First-principles data

Compound	Symmetry	Method	Conventional cell volume (hexagonal axes, 24 atoms) [Å³]
Ti3Ta3Al2	R32, No. 155	r2SCAN	406.6